First-principles data

At the r²SCAN level, AuNPtSr2 in P4/mmm shows an unscreened intraband plasma energy of 4.38 eV, a lowest principal unscreened plasma frequency of 3.48 eV, an energy of the lowest plasmon mode of 3.56 eV, a width Δ(ħω) of the transparency band above the plasmon of 0.00 eV, a plasmonic quality factor −ε1/ε2 at 633 nm of 0.45 and a solar absorptance at zero transmittance of 50 %.

According to rev-vdW-DF2, Ba9Bi4C6H6Te4I5F17 in P3 has a net spin moment of 0.00 μB per atom.